DFT results

triclinic C14H11N3O2 (P-1, No. 2); r²SCAN+rVV10; electron density-of-states effective mass 11 m_0; Nc at room temperature 9.4e+20 cm⁻³; splitting between the lowest and second-lowest conduction bands 0.04 eV; mh 15 m_0; hole density-of-states effective mass 10 m_0; valence band effective density of states Nv at room temperature 8.1e+20 cm⁻³
trigonal Cr2PdTe6 (P-31m, No. 162), nanosheet, 2 monolayers; rVV10; energy of cleavage 0.62 J/m²
β-PbO (Pbcm, No. 57); r²SCAN+rVV10; energy above hull (E_hull) 0.0 meV atom⁻¹; atomisation energy per atom 4.24 eV atom⁻¹; D_calc 9.64 g/cm³; formation energy with SOC -1.150 eV atom⁻¹; vs lab value: cohesive energy 3.4134 eV per atom (yellow, 0 K), density 9.641 g/cm³ (massicot, 300 K, X-ray cell volume), formation enthalpy -217.3 kJ/mol (massicot, 298 K)
ThNBr (P4/nmm); r²SCAN+rVV10; B/G ratio 1.50; longitudinal acoustic velocity 3.65 km/s; speed of sound (transverse waves) 2.17 km/s; average sound velocity 2.40 km/s; θ_Debye 258 K; κL,min 0.58 W/m·K
La2CoC4 (Ibam); r²SCAN; 5d-projected local density of states at the Fermi level per eV per lanthanum atom 0.29; 4f-projected local density of states at the Fermi level per eV per lanthanum atom 0.046; 3d-projected local density of states at the Fermi level per eV per cobalt atom 0.58; 2p-projected local density of states at the Fermi level per eV per carbon atom 0.096
orthorhombic NiMnO2(OH) (Cmc2_1, No. 36), temp. 600 K; r²SCAN+U; a-axis lattice thermal conductivity of a single 100 nm grain 13 W/m·K; intragranular κ_lat along the b axis (grain size 100 nm) 3.4 W/m·K; grain-interior phonon thermal conductivity parallel to c at 100 nm grain size 4.6 W/m·K
monoclinic CrTe5 (P2/m, No. 10); r²SCAN+rVV10; magnitude of the Cr spin magnetic moment with spin-orbit coupling 3.08 μ_B; magnitude of the Te spin magnetic moment with spin-orbit coupling 0.11 μ_B
tetragonal TiPt8 (I4/mmm, No. 139), temp. 300 K; r²SCAN; upper cut-off frequency enclosing 50% of the integrated spectral thermal conductivity κ(ω) 68 cm-1; upper cut-off frequency enclosing 90% of the integrated spectral thermal conductivity κ(ω) 129 cm-1
orthorhombic Sc4Cu3Au (Pmmm, No. 47); r²SCAN; hyperbolic bandwidth 0.00 eV; average imaginary part of the interband relative permittivity (800–2500 nm) 21
triclinic Hf2ON2 (P1, No. 1), S substitutional on N, Wyckoff position 1a (0.98, 0.2, 0.92); r²SCAN with HSE06 band edges; donor level (0/1+) above Ev 3.15 eV; donor level (0/1+) below Ec 0.02 eV
monoclinic K2Sr3Si3O10 (C2/c, No. 15); HSE06; computed energy band gap 6.33 eV
monoclinic Ca3UZr2P6 (C2/m, No. 12); r²SCAN; NN Zr–P separation 2.69 Å; NN U–P separation 2.74 Å; NN Ca–P separation 2.88 Å
rhombohedral GeSc2Se2Te2 (R-3m, No. 166); LDA; average volume per atom 27.0 Å³/atom
monoclinic Gd4FeO4Se4 (C2/m, No. 12); r²SCAN; NN Fe–O separation 1.93 Å; NN Gd–O separation 2.23 Å; NN Fe–Se separation 2.65 Å; NN Gd–Se separation 3.03 Å
orthorhombic Ca6Ni2Au (Immm, No. 71); r²SCAN; 3d orbital population per Ni atom (occupied states) 9.2; nickel 3d band centre (filled states only, Fermi level at zero) -1.48 eV; 5d orbital population per Au atom (occupied states) 9.9; gold 5d band centre (filled states only, Fermi level at zero) -4.43 eV
trigonal MgAl2Ge2 (0001) surface (P-3m1, No. 164); r²SCAN; specific surface energy 0.64 J/m²